DFT results

At the r2SCAN+rVV10 with HSE06 band edges level, Cd vacancy in HgCd2Te3 (Cmc21) (in the growth that favours it most) (remark: further charges may be stable) shows a defect formation energy E^f for a mid-gap Fermi level of 1.01 eV. At the r2SCAN with HSE06 band edges level, a La atom occupying a Sr lattice site in N3 Sr2 Ta1 (C2/c) (Wyckoff position 8f (0.23, 0.12, 0.42), at the chemical potential limit most favorable to the defect) shows a defect formation energy E^f for a mid-gap Fermi level of -0.60 eV. At the r2SCAN+rVV10 with HSE06 band edges level, a K atom occupying a Ba lattice site in Ag1 Ba1 Sc1 Se3 (P2_1/m) (at the chemical potential limit most favorable to the defect) shows a defect formation energy E^f for a mid-gap Fermi level of -0.25 eV. At the r2SCAN with HSE06 band edges level, O vacancy in Sn3GeO8 (Immm) (site 8m at 0.27 0 0.19, in the growth that favours it most) shows a defect formation energy E^f for a mid-gap Fermi level of -0.33 eV. According to r2SCAN+rVV10 with HSE06 band edges, a F atom occupying a S lattice site in Ba6 S2 Se1 Te3 (C2/m) (at the chemical potential limit most favorable to the defect) has a defect formation energy E^f for a mid-gap Fermi level of -0.21 eV. At the r2SCAN with HSE06 band edges level, Bi vacancy in Hf2RuPdBi2 (I-42d) (in the growth that favours it most) shows a defect formation energy E^f for a mid-gap Fermi level of 4.33 eV. According to r2SCAN with HSE06 band edges, a N atom occupying an O lattice site in Ca2 O8 Ti3 (C2/m) (4i site at (0.1, 0, 0.41), under the growth conditions most favorable for the defect) (remark: further charges may be stable) has a defect formation energy E^f for a mid-gap Fermi level of 2.06 eV. At the r2SCAN+rVV10 with HSE06 band edges level, interstitial H in Ge2 S3 (Pnma) (at the chemical potential limit most favorable to the defect) (remark: further charges may be stable) shows a defect formation energy E^f for a mid-gap Fermi level of 0.93 eV. According to r2SCAN with HSE06 band edges, Mo on Sc's site in Sc6MoO12 (R-3) (in the growth that favours it most) (remark: further charges may be stable) has a defect formation energy E^f for a mid-gap Fermi level of -2.59 eV. At the r2SCAN with HSE06 band edges level, a vacancy on the Ti sublattice in Ba4 O10 Ti3 (Fmm2) (8c position, (x, y, z) = (0, 0.14, 0.49), growth chemical potentials minimizing the defect's E_form) (remark: further charges may be stable) shows a defect formation energy E^f for a mid-gap Fermi level of 2.19 eV. According to r2SCAN with HSE06 band edges, O vacancy in Mg2Pt3O8 (C2/m) (site 4i at 0.1 0 0.36, in equilibrium with the phases into which the crystal would decompose) (remark: further charges may be stable) has a defect formation energy E^f for a mid-gap Fermi level of 1.58 eV. At the r2SCAN+rVV10 with HSE06 band edges level, a N atom occupying a S lattice site in Cu2 Hg1 S1 Si1 Te3 (Cm) (at the chemical potential limit most favorable to the defect) shows a defect formation energy E^f for a mid-gap Fermi level of 2.77 eV. At the r2SCAN with HSE06 band edges level, interstitial H in AlVO4 (C2/m) (in the growth that favours it most) shows a defect formation energy E^f for a mid-gap Fermi level of -0.25 eV. At the r2SCAN+rVV10 with HSE06 band edges level, a vacancy on the Ga sublattice in Ag3 Ga2 In1 Se6 (I-4) (Wyckoff position 2b at (0, 0, 0.5), most favourable chemical potential limit for the defect) shows a defect formation energy E^f for a mid-gap Fermi level of 1.80 eV. At the r2SCAN with HSE06 band edges level, a N self-interstitial in alpha-NaFeO2-type SrHfN2 (at the chemical potential limit most favorable to the defect) (remark: further charges may be stable) shows a defect formation energy E^f for a mid-gap Fermi level of 3.48 eV. At the r2SCAN with HSE06 band edges level, a Cl atom occupying an O lattice site in Al2 Ca3 O6 (I4/mmm) (Wyckoff site 4e at 0, 0, 0.3, growth conditions giving the lowest defect formation energy) shows a defect formation energy E^f for a mid-gap Fermi level of 2.04 eV. According to r2SCAN with HSE06 band edges, interstitial H in P10 Zn7 (Fdd2) (at the chemical potential limit most favorable to the defect) has a defect formation energy E^f for a mid-gap Fermi level of 1.16 eV. According to r2SCAN+rVV10 with HSE06 band edges, a Mg atom occupying a Cu lattice site in Cu2 Hg1 Se2 Sn1 Te2 (C2) (at the chemical potential limit most favorable to the defect) has a defect formation energy E^f for a mid-gap Fermi level of 0.53 eV. According to r2SCAN with HSE06 band edges, a Li atom occupying a Ca lattice site in perovskite CaSnO3 (at the chemical potential limit most favorable to the defect) has a defect formation energy E^f for a mid-gap Fermi level of 1.11 eV. According to r2SCAN with HSE06 band edges, antisite Y on the Sr sublattice in Ag5 S6 Sr2 Y1 (C2/m) (at the chemical potential limit most favorable to the defect) (remark: further charges may be stable) has a defect formation energy E^f for a mid-gap Fermi level of 1.00 eV. According to r2SCAN with HSE06 band edges, Mg vacancy in Mg4P6N12S (I-43m) (in the growth that favours it most) has a defect formation energy E^f for a mid-gap Fermi level of 2.31 eV. According to r2SCAN with HSE06 band edges, interstitial H in Ca3VN3 (Cmcm) (in the growth that favours it most) has a defect formation energy E^f for a mid-gap Fermi level of 0.79 eV. According to r2SCAN with HSE06 band edges, a vacancy on the B sublattice in wurtzite BP (at the chemical potential limit most favorable to the defect) (remark: further charges may be stable) has a defect formation energy E^f for a mid-gap Fermi level of 3.07 eV. At the r2SCAN with HSE06 band edges level, a Ga self-interstitial in Ca1 Ga2 S4 (Fddd) (at the chemical potential limit most favorable to the defect) shows a defect formation energy E^f for a mid-gap Fermi level of 1.57 eV. At the r2SCAN+rVV10 with HSE06 band edges level, interstitial H in Ga1 La1 Te2 (P2_1/m) (at the chemical potential limit most favorable to the defect) (remark: further charges may be stable) shows a defect formation energy E^f for a mid-gap Fermi level of 1.25 eV. At the r2SCAN with HSE06 band edges level, a Pr atom occupying a Cd lattice site in Cd1 Cu2 S3 Se1 Si1 (Cm) (at the chemical potential limit most favorable to the defect) shows a defect formation energy E^f for a mid-gap Fermi level of 1.26 eV. According to r2SCAN with HSE06 band edges, Ag vacancy in 2H-AgCoO2 (P63/mmc) (in the growth that favours it most) has a defect formation energy E^f for a mid-gap Fermi level of 0.88 eV. According to r2SCAN with HSE06 band edges, interstitial H in Cu1 La1 S1 Te1 (P2_1/c) (at the chemical potential limit most favorable to the defect) has a defect formation energy E^f for a mid-gap Fermi level of 1.73 eV. According to r2SCAN+rVV10 with HSE06 band edges, a vacancy on the Se sublattice in 2H-WSe2 (at the chemical potential limit most favorable to the defect) has a defect formation energy E^f for a mid-gap Fermi level of 2.16 eV. According to r2SCAN with HSE06 band edges, antisite S on the Sn sublattice in olivine-type Mg2SnS4 (at the chemical potential limit most favorable to the defect) has a defect formation energy E^f for a mid-gap Fermi level of 2.23 eV. At the r2SCAN with HSE06 band edges level, a Si atom occupying a Sb lattice site in Li3 O6 Sb1 Zn2 (C2/m) (at the chemical potential limit most favorable to the defect) (remark: further charges may be stable) shows a defect formation energy E^f for a mid-gap Fermi level of 1.74 eV. At the r2SCAN+rVV10 with HSE06 band edges level, a vacancy on the Sb sublattice in ordered Ga0.5Al0.5Sb (R3m) (lattice site 3a (0 0 0.63), growth environment most favourable for its incorporation) shows a defect formation energy E^f for a mid-gap Fermi level of 2.95 eV.